Ca2TiSn2O8 [C2/m, monoclinic]; DFT (r2SCAN); root mean square displacement (RMSD) of Sn along the crystallographic a axis at 298 K 0.075 Å; root-mean-square displacement of tin atoms along b at 298 K 0.059 Å; √⟨u_c²⟩ of Sn at 298 K 0.069 Å; root mean square displacement (RMSD) of O along the crystallographic a axis at 298 K 0.080 Å; root-mean-square displacement of oxygen atoms along b at 298 K 0.078 Å; √⟨u_c²⟩ of O at 298 K 0.084 Å
FrLiCO3 [P2_1/c, monoclinic]; DFT (r2SCAN); convex hull distance ΔE_hull 0.0 meV per atom; mass per unit volume 4.98 g cm⁻³; formation energy with SOC -1.943 eV/atom
Pb2Ti3O8 [C2/m, monoclinic]; DFT (PBEsol); lowest q = 0 optical phonon frequency ν_opt (minus sign if imaginary) 73.10 cm-1; direction-averaged optical dielectric constant 6.386; polarization-averaged long-wavelength refractive index 2.527
triclinic NaTiSi2O6; r²SCAN+U; VB1–VB2 splitting in the spin channel of the VBM 0.00 eV